First-principles data

SiGe [#119] / GFN1-xTB (tight binding) / conventional cell volume: 276.7 Å³ / number of formula units Z: 6 / volume per atom: 23.06 Å³
CsYCdCl6 [P312] / DFT (PBEsol) / conventional cell volume (9 atoms): 308.5 Å³ / volume per atom: 34.28 Å³